MnGaB (C2/m, no. 12) by DFT-r2SCAN -> density of states within about 0.4 eV of the Fermi level 0.324 states/eV per atom
NbMo$_7$ (P4/mmm, no. 123), vanadium on the Mo site (site 1 of 4), substituted fraction x = 1/28 by GAM -> density of states within about 0.4 eV of the Fermi level 0.521 states/eV per atom
ZrTiSe4 (P2/m), C substituting for Se (next to 1 Ti and 2 Zr), 1 in 16 by rVV10 -> density of states within about 0.4 eV of the Fermi level 0.341 states/eV per atom
MgCu$_3$S$_2$Te$_2$ (C2, no. 5) by DFT-PBEsol -> density of states within about 0.4 eV of the Fermi level 0.506 states/eV per atom
In2GaTe2Se (I4mm), neutral Te vacancy (next to 1 Ga and 5 In), 30-atom cell by DFT (LDA) -> density of states within about 0.4 eV of the Fermi level 0.366 states/eV per atom
TiAl3-type Pd$_3$In (I4/mmm, no. 139), Y on the In site (Y$_{\mathrm{In}}$), Y doping level: 20% by DFT-r2SCAN -> density of states within about 0.4 eV of the Fermi level 0.414 states/eV per atom
TaWV$_2$Se$_8$ (Imm2, no. 44), FM state by HLE17 -> density of states within about 0.4 eV of the Fermi level 0.393 states/eV per atom, spin polarisation near the Fermi level 27.14 %, largest spin moment on one atom 1.691 μB
D03 Fe$_3$Al, Ga on the Al site (Ga$_{\mathrm{Al}}$), substituted fraction x = 1/8 by DFT (LDA) -> density of states within about 0.4 eV of the Fermi level 1.134 states/eV per atom, spin polarisation near the Fermi level -21.69 %, net spin moment of the cell 46.52 μB, largest spin moment on one atom 2.327 μB
Pd$_8$Sn$_3$Pb (Pm, no. 6), uniaxially strained by -3% along [100] by DFT-r2SCAN -> density of states within about 0.4 eV of the Fermi level 0.354 states/eV per atom
V$_2$Nb$_3$Ta$_2$C$_7$ (R3m, no. 160) by optB88-vdW -> density of states within about 0.4 eV of the Fermi level 0.440 states/eV per atom
L12 Pt3In (Pm-3m), Ge substituting for Pt, 1 in 24 by DFT-r2SCAN -> density of states within about 0.4 eV of the Fermi level 0.484 states/eV per atom
ScHfSb (P4/nmm, no. 129), neutral interstitial Sc (Sc$_{\mathrm{i}}$), cell size N$_{atoms}$ = 24 by AM05 -> density of states within about 0.4 eV of the Fermi level 0.842 states/eV per atom
Nb5Si3 (P63/mcm) by DFT-PBEsol -> density of states within about 0.4 eV of the Fermi level 0.695 states/eV per atom
Zr$_5$Ga$_2$C$_3$ (C2/m, no. 12), Ta on the Zr site (Ta$_{\mathrm{Zr}}$) (site 1 of 3), substituted fraction x = 1/15 by DFT-HSE06 -> density of states within about 0.4 eV of the Fermi level 0.238 states/eV per atom
Sc$_6$N$_5$ (C2/m, no. 12) by DFT-PBEsol -> density of states within about 0.4 eV of the Fermi level 0.245 states/eV per atom
Mg$_3$Cu$_4$S$_5$Se$_2$ (R3m, no. 160) by DFT-r2SCAN -> density of states within about 0.4 eV of the Fermi level 0.706 states/eV per atom
ordered Cd$_{0.75}$Hg$_{0.25}$SbAs$_{0.75}$P$_{0.25}$ (R3m, no. 160) by HISS -> density of states within about 0.4 eV of the Fermi level 0.328 states/eV per atom, energy of mixing from Cd3HgSb4As4 and Cd3HgSb4P4 in the R3m structure 3.592 meV/atom
BaRh$_6$Ge$_4$ (P-6m2, no. 187), neutral Rh vacancy (V$_{\mathrm{Rh}}$) (5-fold site), cell size N$_{atoms}$ = 33 by r2SCAN+D3(BJ)-ATM -> density of states within about 0.4 eV of the Fermi level 0.383 states/eV per atom
CaCu2Al2 (P4/nmm) by DFT-r2SCAN -> density of states within about 0.4 eV of the Fermi level 0.437 states/eV per atom
V2MoAu (P4/mmm) by vdW-DF3-opt2 -> density of states within about 0.4 eV of the Fermi level 1.109 states/eV per atom
CuAgIn (Cc, no. 9) by BLYP -> density of states within about 0.4 eV of the Fermi level 0.240 states/eV per atom
Cd$_7$S$_2$Se$_2$Te$_3$ (R-3m, no. 166) by DFT-PBEsol -> density of states within about 0.4 eV of the Fermi level 0.251 states/eV per atom
CaMg$_8$Al$_4$ (C2/m, no. 12) by TM -> density of states within about 0.4 eV of the Fermi level 0.403 states/eV per atom
beta-NbPt$_3$, under an applied pressure of 10 GPa by DFT-PBEsol -> density of states within about 0.4 eV of the Fermi level 0.505 states/eV per atom